{"compound": "Mn2TiGe", "space_group": "Fm-3m", "system": "Ta atom occupying a Ti lattice site, 1 in 8", "method": "r²SCAN", "remark": "doubtful", "density of states within about 0.4 eV of the Fermi energy [states/eV per atom]": 0.554, "spin polarisation in the vicinity of the Fermi level [%]": -11.96, "total spin moment ms of the cell [μ_B]": 38.62, "largest local magnetic moment (spin contribution) [μ_B]": 3.222}